r2SCAN run on Ca2ScPd4Ga3 (P-4m2, No. 115) finished: interband ε2 (3 eV) = 7.2, interband ε2 (5 eV) = 6.0
r2SCAN run on MgTaSn (P4/nmm) finished: interband ε2 (3 eV) = 17, interband ε2 (5 eV) = 11
r2SCAN run on BaPd5Al2 (Immm, No. 71) finished: interband ε2 (0.5 eV) = 35, interband ε2 (0.75 eV) = 32, interband ε2 (1 eV) = 27, interband ε2 (1.25 eV) = 25, interband ε2 (1.5 eV) = 23, interband ε2 (2 eV) = 20
r2SCAN run on C14 Laves phase GdOs2 finished: interband ε2 (3 eV) = 19, interband ε2 (5 eV) = 10
r2SCAN run on Tb3Ni7B2 (P6_3/mmc, No. 194) finished: interband ε2 (0.5 eV) = 59, interband ε2 (0.75 eV) = 56, interband ε2 (1 eV) = 48, interband ε2 (1.25 eV) = 39, interband ε2 (1.5 eV) = 32, interband ε2 (2 eV) = 21
r2SCAN run on Ta4W5Mo4 (C2/m) finished: interband ε2 (0.5 eV) = 69, interband ε2 (0.75 eV) = 42, interband ε2 (1 eV) = 36, interband ε2 (1.25 eV) = 35, interband ε2 (1.5 eV) = 30, interband ε2 (2 eV) = 24
r2SCAN run on Ba3GaAlSi2 (Imm2, No. 44) finished: interband ε2 (3 eV) = 13, interband ε2 (5 eV) = 6.3
r2SCAN run on BaMgAu2 (Pnma, No. 62) finished: interband ε2 (0.5 eV) = 64, interband ε2 (0.75 eV) = 44, interband ε2 (1 eV) = 31, interband ε2 (1.25 eV) = 25, interband ε2 (1.5 eV) = 21, interband ε2 (2 eV) = 11